Simulation summary

* monoclinic ZrO2 [P21/c], Ca on Zr's site: r2SCAN meta-GGA metastable transition level above valence band (-1/-2) 0.23 eV
* wurtzite AlN [P63mc], O on N's site next to a vacancy of N: PBE0 metastable transition level above valence band (+3/+2) 0.80 eV
* orthorhombic Hf1 O2 [Pca2<sub>1</sub>], tungsten at the hafnium position (W<sub>Hf</sub>): PBE0 (remark: some electrons of W_Hf(-4) may be the host's own) metastable transition level above valence band (-4/-5) 6.22 eV
* zinc-blende GaAs, hydrogen-sulfur pair (H<sub>i</sub>–S<sub>As</sub>): r2SCAN meta-GGA metastable transition level above valence band (+2/+1) 0.52 eV